Simulation summary

* ordered Ba₀.₅Ca₀.₅O₂ (space group C2/m): the study of doping limits (r2SCAN, against HSE06's band edges) n-type doping limit below the conduction-band bottom 2.69 eV
* chalcopyrite MgSiAs₂: the study of doping limits (r2SCAN, against HSE06's band edges) n-type doping limit below the conduction-band bottom 0.073 eV, p-type doping limit above the valence-band top 0.02 eV
* Cu₂HgGeSeS₃ (space group Cm): the study of doping limits (r2SCAN, against HSE06's band edges) n-type doping limit below the conduction-band bottom 0.14 eV, p-type doping limit above the valence-band top 0.18 eV
* Cd₂SiS₄ (space group I4̄2m): the study of doping limits (r2SCAN+rVV10, against HSE06's band edges) n-type doping limit below the conduction-band bottom 0.45 eV, p-type doping limit above the valence-band top 0.68 eV, higher doping limit 0.68 eV
* ordered Hg₀.₂₅Zn₀.₇₅S (space group Pmn2₁): the study of doping limits (r2SCAN+rVV10, against HSE06's band edges) n-type doping limit below the conduction-band bottom 0.33 eV, p-type doping limit above the valence-band top -0.24 eV, lower doping limit -0.24 eV
* half-Heusler ScNiSb (space group F-43m): the study of doping limits (r2SCAN, against HSE06's band edges) n-type doping limit below the conduction-band bottom -0.839 eV, p-type doping limit above the valence-band top -1.16 eV
* MgMoN2 (space group P63/mmc): the study of doping limits (r2SCAN, against HSE06's band edges) n-type doping limit below the conduction-band bottom -0.33 eV, p-type doping limit above the valence-band top -1.79 eV, lower doping limit -1.79 eV
* Al2Te3 (space group R-3c): the study of doping limits (r2SCAN+rVV10, against HSE06's band edges) n-type doping limit below the conduction-band bottom -0.20 eV, p-type doping limit above the valence-band top -0.10 eV